Crystal	Symmetry	Method	Result
PbAl₂O₇B₂	R32	HSE	lattice contribution to the thermal conductivity at 300 K, maximum over all directions (Boltzmann transport, HSE06) 2.36 W/(m·K)
Ga₄GeS₇	Pc	r²SCAN	K/G 1.71; longitudinal sound velocity 4.44 km/s; v_t 2.55 km/s; v_m 2.83 km/s; Debye temperature T_D 295 K; amorphous limit of the lattice thermal conductivity 0.65 W/(m·K)